* Pb3SnO8 (space group Immm, orthorhombic): r2SCAN unit cell volume (24 atoms) 325.4 Å³
* Tl2SrCl4 (space group P4/mmm, tetragonal): r2SCAN unit-cell volume 607.9 Å³, number of atoms in the cell 21
* β-mercury sulfide (space group F-43m, cubic): r²SCAN+D3(BJ) conventional cell volume 206.1 Å³, number of atoms in the cell 8, volume per atom 25.76 Å³
* CdHg2In3Sb3S3 (space group Cm, monoclinic): HSE06 volume of the unit cell 754.1 Å³, number of atoms in the cell 24
* Ti2TaO3 (space group P-6, hexagonal): r2SCAN cell volume V (6 atoms) 65.10 Å³
* FeBe2Si (space group Fm-3m, cubic): r2SCAN conventional cell volume 153.3 Å³, number of atoms in the cell 16, volume per atom 9.580 Å³
* B1 yttrium nitride: PET-OMat-S (machine-learned potential) volume of the unit cell 117.9 Å³, number of atoms in the cell 8
* rubidium tetrachlorocuprate (space group Cmce, orthorhombic): HSE06 volume of the conventional unit cell 837.8 Å³, number of atoms in the cell 28